{"formula": "monoclinic Ca2BiGaO6", "sg": "P21/c", "case": "Ca vacancy, in equilibrium with the host's decomposition products", "xc": "r2SCAN with HSE06 band edges", "formation energy with Fermi level at valence band top (charge -2) [eV]": 6.29}
{"formula": "2H-CuAlO2", "sg": "P63/mmc", "case": "Mg-for-Cu substitution, at the defect's most favorable μ limit", "xc": "r2SCAN with HSE06 band edges", "formation energy with Fermi level at valence band top (charge +1) [eV]": 1.31, "formation energy with Fermi level at valence band top (charge 0) [eV]": 3.89, "formation energy with Fermi level at valence band top (charge -1) [eV]": 7.12}
{"formula": "orthorhombic perovskite CaTiO3", "case": "interstitial O, at the defect's most favorable μ limit", "xc": "r2SCAN with HSE06 band edges", "remark": "By its imaginary polar vibration the perfect crystal would distort at 0 K, and these numbers are for the undistorted form", "formation energy with Fermi level at valence band top (charge +2) [eV]": 0.96, "formation energy with Fermi level at valence band top (charge +1) [eV]": 1.86, "formation energy with Fermi level at valence band top (charge 0) [eV]": 2.87, "formation energy with Fermi level at valence band top (charge -1) [eV]": 5.96, "formation energy with Fermi level at valence band top (charge -2) [eV]": 8.12}
{"formula": "orthorhombic Ca2GeO4", "sg": "Pnma", "case": "interstitial O, at the defect's most favorable μ limit", "xc": "r2SCAN with HSE06 band edges", "formation energy with Fermi level at valence band top (charge +2) [eV]": 0.92, "formation energy with Fermi level at valence band top (charge +1) [eV]": 0.95, "formation energy with Fermi level at valence band top (charge 0) [eV]": 2.16, "formation energy with Fermi level at valence band top (charge -1) [eV]": 5.07, "formation energy with Fermi level at valence band top (charge -2) [eV]": 8.29}
{"formula": "half-Heusler ScAuSn", "sg": "F-43m", "case": "B-for-Sn substitution, at the defect's most favorable μ limit", "xc": "r2SCAN with HSE06 band edges", "formation energy with Fermi level at valence band top (charge +1) [eV]": 4.07, "formation energy with Fermi level at valence band top (charge 0) [eV]": 3.53, "formation energy with Fermi level at valence band top (charge -1) [eV]": 3.56}
{"formula": "alpha-GeTe", "sg": "R3m", "case": "interstitial Zn, in the growth that favours it most", "xc": "r2SCAN+rVV10 with HSE06 band edges", "formation energy with Fermi level at valence band top (charge +2) [eV]": 1.88}
{"formula": "zinc-blende GeSi", "sg": "F-43m", "case": "interstitial Cr, in the growth that favours it most", "xc": "r2SCAN with HSE06 band edges", "formation energy with Fermi level at valence band top (charge +2) [eV]": 2.56, "formation energy with Fermi level at valence band top (charge +1) [eV]": 2.25, "formation energy with Fermi level at valence band top (charge 0) [eV]": 3.25, "formation energy with Fermi level at valence band top (charge -1) [eV]": 4.47, "formation energy with Fermi level at valence band top (charge -2) [eV]": 6.34}
{"formula": "orthorhombic Mg2ZnSeS2", "sg": "Cmc21", "case": "Zn vacancy, at the defect's most favorable μ limit", "xc": "r2SCAN with HSE06 band edges", "formation energy with Fermi level at valence band top (charge +4) [eV]": 1.52, "formation energy with Fermi level at valence band top (charge +3) [eV]": 1.06, "formation energy with Fermi level at valence band top (charge +2) [eV]": 0.83, "formation energy with Fermi level at valence band top (charge +1) [eV]": 2.04, "formation energy with Fermi level at valence band top (charge 0) [eV]": 2.65, "formation energy with Fermi level at valence band top (charge -1) [eV]": 3.98}
{"formula": "tetragonal Ba4Sn3O10", "sg": "I4/mmm", "case": "Sn vacancy, Wyckoff site 2a, (x, y, z) = (0, 0, 0), atomic chemical potentials minimizing the defect formation energy", "xc": "r2SCAN with HSE06 band edges", "formation energy with Fermi level at valence band top (charge +4) [eV]": 3.19, "formation energy with Fermi level at valence band top (charge +1) [eV]": 4.91, "formation energy with Fermi level at valence band top (charge 0) [eV]": 6.17, "formation energy with Fermi level at valence band top (charge -1) [eV]": 7.75, "formation energy with Fermi level at valence band top (charge -3) [eV]": 10.82, "formation energy with Fermi level at valence band top (charge -4) [eV]": 12.57}
{"formula": "orthorhombic NbOF3", "sg": "Cmcm", "case": "interstitial O, at the defect's most favorable μ limit", "xc": "r2SCAN+rVV10 with HSE06 band edges", "formation energy with Fermi level at valence band top (charge +2) [eV]": 0.10, "formation energy with Fermi level at valence band top (charge +1) [eV]": 0.89, "formation energy with Fermi level at valence band top (charge 0) [eV]": 2.78, "formation energy with Fermi level at valence band top (charge -1) [eV]": 5.89, "formation energy with Fermi level at valence band top (charge -2) [eV]": 8.68}
{"formula": "RbH2PO3", "sg": "P21/c", "case": "N on O's site, site 4e at 0.33 0.13 0.76, in equilibrium with the phases into which the crystal would decompose", "xc": "r2SCAN with HSE06 band edges", "formation energy with Fermi level at valence band top (charge +3) [eV]": -2.51, "formation energy with Fermi level at valence band top (charge +2) [eV]": -1.55, "formation energy with Fermi level at valence band top (charge +1) [eV]": -1.22, "formation energy with Fermi level at valence band top (charge 0) [eV]": 1.91, "formation energy with Fermi level at valence band top (charge -1) [eV]": 5.82}
{"formula": "chalcopyrite ZnSnN2", "sg": "I-42d", "case": "Al on Sn's site, in equilibrium with the phases into which the crystal would decompose", "xc": "r2SCAN with HSE06 band edges", "formation energy with Fermi level at valence band top (charge 0) [eV]": 1.99, "formation energy with Fermi level at valence band top (charge -1) [eV]": 2.04}
{"formula": "orthorhombic MoO3", "sg": "Pna21", "case": "F-for-O substitution, Wyckoff site 4a, (x, y, z) = (0.25, 0.27, 0.04), atomic chemical potentials minimizing the defect formation energy", "xc": "r2SCAN with HSE06 band edges", "remark": "further charges may be stable", "formation energy with Fermi level at valence band top (charge +1) [eV]": -2.49}
{"formula": "orthorhombic Al2GeO4F2", "sg": "Pnma", "case": "O antisite on the F site, at the defect's most favorable μ limit", "xc": "r2SCAN with HSE06 band edges", "remark": "further charges may be stable", "formation energy with Fermi level at valence band top (charge 0) [eV]": 1.75, "formation energy with Fermi level at valence band top (charge -1) [eV]": 4.58}
{"formula": "cubic ordered GaSb0.75As0.25", "sg": "P-43m", "case": "interstitial As, at the defect's most favorable μ limit", "xc": "r2SCAN+rVV10 with HSE06 band edges", "formation energy with Fermi level at valence band top (charge +3) [eV]": 3.34, "formation energy with Fermi level at valence band top (charge +2) [eV]": 3.14, "formation energy with Fermi level at valence band top (charge +1) [eV]": 2.75, "formation energy with Fermi level at valence band top (charge 0) [eV]": 2.95, "formation energy with Fermi level at valence band top (charge -1) [eV]": 3.16}
{"formula": "rhombohedral K2Zr(BO3)2", "sg": "R-3m", "case": "N-for-O substitution, at the defect's most favorable μ limit", "xc": "r2SCAN with HSE06 band edges", "formation energy with Fermi level at valence band top (charge 0) [eV]": 2.08, "formation energy with Fermi level at valence band top (charge -1) [eV]": 4.46}